According to r2SCAN, Ru5Ir(0001) surface (P-62m) (remark: on the Ru side of (0001), next to Ru) has a r2SCAN E_act for surface dissociation of N2 (gas-phase initial state) of 0.73 eV, a dissociation barrier of adsorbed N2 (r2SCAN) of 1.48 eV, a transition-state (TS) energy for N2 splitting at the r2SCAN level of 0.73 eV and a r2SCAN energy of N2 fragments coadsorbed on neighboring sites of -2.10 eV.